[DFT-r2SCAN] Mg3Sc13 [Amm2, #38]: states at the Fermi level per eV per atom of its element (Sc 3d) = 1.01
[DFT-r2SCAN] Cu5Pd6Fe [Cmmm, #65]: states at the Fermi level per eV per atom of its element (Fe 3d) = 0.74, states at the Fermi level per eV per atom of its element (Pd 4d) = 0.17, states at the Fermi level per eV per atom of its element (Cu 3d) = 0.14
[DFT-r2SCAN] RuTb2Ge2 [C2/m, #12]: states at the Fermi level per eV per atom of its element (Tb 5d) = 0.73, states at the Fermi level per eV per atom of its element (Ru 4d) = 0.66, states at the Fermi level per eV per atom of its element (Ge 4s) = 0.018, states at the Fermi level per eV per atom of its element (Ge 4p) = 0.23
[DFT-r2SCAN] Ba2Pd6ZnBi [C2/m]: states at the Fermi level per eV per atom of its element (Ba 5d) = 0.23, states at the Fermi level per eV per atom of its element (Pd 4d) = 0.31, states at the Fermi level per eV per atom of its element (Zn 3d) = 0.011, states at the Fermi level per eV per atom of its element (Bi 6s) = 0.039, states at the Fermi level per eV per atom of its element (Bi 6p) = 1.05
[DFT-r2SCAN] ScPtGa2 [Cmcm]: states at the Fermi level per eV per atom of its element (Sc 3d) = 0.64, states at the Fermi level per eV per atom of its element (Pt 5d) = 0.16, states at the Fermi level per eV per atom of its element (Ga 4s) = 0.021, states at the Fermi level per eV per atom of its element (Ga 4p) = 0.22
[DFT-r2SCAN] Cr2Pt5Al [Pbam]: states at the Fermi level per eV per atom of its element (Cr 3d) = 1.10, states at the Fermi level per eV per atom of its element (Pt 5d) = 0.45, states at the Fermi level per eV per atom of its element (Al 3p) = 0.11
[DFT-r2SCAN] InAg3Mg2 [Cmmm, #65]: states at the Fermi level per eV per atom of its element (Ag 4d) = 0.027, states at the Fermi level per eV per atom of its element (In 5s) = 0.080, states at the Fermi level per eV per atom of its element (In 5p) = 0.40
[DFT-r2SCAN] PdIrLa3 [P-1, #2]: states at the Fermi level per eV per atom of its element (La 5d) = 1.02, states at the Fermi level per eV per atom of its element (La 4f) = 0.085, states at the Fermi level per eV per atom of its element (Ir 5d) = 0.20, states at the Fermi level per eV per atom of its element (Pd 4d) = 0.12
[DFT-r2SCAN] AlZn6Ca2 [P-3m1, #164]: states at the Fermi level per eV per atom of its element (Ca 3d) = 0.48, states at the Fermi level per eV per atom of its element (Zn 3d) = 0.008, states at the Fermi level per eV per atom of its element (Al 3p) = 0.47
[DFT-r2SCAN] Pt9ZrMg2 [P4/mmm, #123]: states at the Fermi level per eV per atom of its element (Zr 4d) = 0.28, states at the Fermi level per eV per atom of its element (Pt 5d) = 0.79
[DFT-r2SCAN] FeY6Ge2 [P-62m, #189]: states at the Fermi level per eV per atom of its element (Y 4d) = 0.53, states at the Fermi level per eV per atom of its element (Fe 3d) = 0.27, states at the Fermi level per eV per atom of its element (Ge 4s) = 0.008, states at the Fermi level per eV per atom of its element (Ge 4p) = 0.15
[DFT-r2SCAN] Pd9Fe2Te [P4/mmm, #123]: states at the Fermi level per eV per atom of its element (Fe 3d) = 0.48, states at the Fermi level per eV per atom of its element (Pd 4d) = 0.64, states at the Fermi level per eV per atom of its element (Te 5s) = 0.051, states at the Fermi level per eV per atom of its element (Te 5p) = 0.85
[DFT-r2SCAN] Au6Ag5Pd [C2/m, #12]: states at the Fermi level per eV per atom of its element (Pd 4d) = 0.25, states at the Fermi level per eV per atom of its element (Ag 4d) = 0.038, states at the Fermi level per eV per atom of its element (Au 5d) = 0.087
[r2SCAN+rVV10] La3TeS2 [P-3m1, #164]: states at the Fermi level per eV per atom of its element (La 5d) = 0.76, states at the Fermi level per eV per atom of its element (La 4f) = 0.19, states at the Fermi level per eV per atom of its element (Te 5s) = 0.003, states at the Fermi level per eV per atom of its element (Te 5p) = 0.066, states at the Fermi level per eV per atom of its element (S 3p) = 0.066
[DFT-r2SCAN] Ca2MgCu2 [C2/c]: states at the Fermi level per eV per atom of its element (Ca 3d) = 0.53, states at the Fermi level per eV per atom of its element (Cu 3d) = 0.063
[DFT-r2SCAN] Mg9Si5 [R-3c]: states at the Fermi level per eV per atom of its element (Si 3p) = 0.044